First-principles data

- K2Si2O5 (space group Cc): PET-OMat (a learned potential that was trained on PBE), at its own relaxed structure and not DFT's conventional cell volume (Z = 12) 1736 Å³
- ZrMoN2 (space group R-3m): PET-OMAD-S (machine-learned potential) conventional cell volume (hexagonal axes, 12 atoms) 128.5 Å³, volume per atom 10.71 Å³
- cubic perovskite barium titanate: rigid-ion Morse (force field) conventional cell volume (5 atoms) 64.12 Å³, volume per atom 12.82 Å³
- rhombohedral perovskite lanthanum aluminate: GGA-PBE conventional cell volume (hexagonal axes, 30 atoms) 335.7 Å³, volume per atom 11.19 Å³